Calculated properties

Task: estimate the r2SCAN result for fluorite CdF2.
Answer: cell volume V 157.8 Å³ and number of formula units Z 4

Q: What does r2SCAN give for CaIrGe2 [Cmcm]?
A: The cell volume V is 304.5 Å³ and the number of formula units Z is 4.

Q: What does MS2 give for Na2ZnSn2S6 [Fdd2]?
A: The cell volume V is 2265 Å³ and the number of atoms in the cell is 88.

Q: What does r2SCAN give for SbGaO2Se [P4mm]?
A: The cell volume V (5 atoms) is 82.44 Å³.